Simulation summary

Within r2SCAN+rVV10, C6H15NO4 in P-3 is found to have a splitting of the top two valence bands of 0.00 eV.
tetragonal Ba3Er2F2O5 in I4/mmm, No. 139 was studied in r2SCAN, where its splitting of the top two valence bands equals 0.00 eV.
Within r2SCAN, RbNa2BO3 in Pmmn is found to have a splitting of the top two valence bands of 0.00 eV.
orthorhombic GaGeRbSe3 in Cmcm, No. 63 was studied in r2SCAN+rVV10, where its splitting of the top two valence bands equals 0.78 eV.
ZnS2O6F2 in P-3 was studied in r2SCAN+rVV10, where its splitting of the top two valence bands equals 0.02 eV.
PmGaTeO6 in P-31c was studied in r2SCAN, where its splitting of the top two valence bands equals 0.00 eV.
Ga5P3Se3 in Pmm2 was studied in r2SCAN, where its splitting of the top two valence bands equals 0.76 eV.
monoclinic O3SbSc in C2/c, No. 15 was studied in r2SCAN, where its splitting of the top two valence bands equals 0.00 eV.
Within r2SCAN, trigonal Cd2F9SnTl3 in P-3m1, No. 164 is found to have a splitting of the top two valence bands of 2.29 eV.
Within r2SCAN, AgTiF5 in Immm is found to have a splitting of the top two valence bands of 0.10 eV.
Within r2SCAN, monoclinic FO2RbSe in P2_1/m, No. 11 is found to have a splitting of the top two valence bands of 0.00 eV.
monoclinic Ca5CdO6 in C2/m, No. 12 was studied in r2SCAN, where its splitting of the top two valence bands equals 0.00 eV.